First-principles data

Q: What does r²SCAN+SOC give for electron transport in ZrCaTeO6 (P-31c)?
A: The highest power factor normalised by the relaxation time at room temperature is 9.7 ×10¹⁰ W/(m K² s), the highest power factor normalised by the relaxation time at 600 K is 19 ×10¹⁰ W/(m K² s) and the highest power factor normalised by the relaxation time at 900 K is 24 ×10¹⁰ W/(m K² s).

Task: estimate the r²SCAN+SOC result for electrons in Li2O (P42/mnm).
Answer: highest power factor normalised by the relaxation time at room temperature 6.8 ×10¹⁰ W/(m K² s), highest power factor normalised by the relaxation time at 600 K 19 ×10¹⁰ W/(m K² s) and highest power factor normalised by the relaxation time at 900 K 34 ×10¹⁰ W/(m K² s)

Q: What does HSE06+SOC give for holes in K4BeAs2 (R-3m) (remark: The holes are so heavy that they may hop rather than move in bands, which the calculation assumes)?
A: The highest power factor normalised by the relaxation time at room temperature is 17 ×10¹⁰ W/(m K² s), the highest power factor normalised by the relaxation time at 600 K is 19 ×10¹⁰ W/(m K² s) and the highest power factor normalised by the relaxation time at 900 K is 19 ×10¹⁰ W/(m K² s).

Q: What does r²SCAN+SOC give for hole carriers in Sn3In4O12 (P1) (remark: The holes are so heavy that they may hop rather than move in bands, which the calculation assumes)?
A: The highest power factor normalised by the relaxation time at room temperature is 10 ×10¹⁰ W/(m K² s), the highest power factor normalised by the relaxation time at 600 K is 11 ×10¹⁰ W/(m K² s) and the highest power factor normalised by the relaxation time at 900 K is 10 ×10¹⁰ W/(m K² s).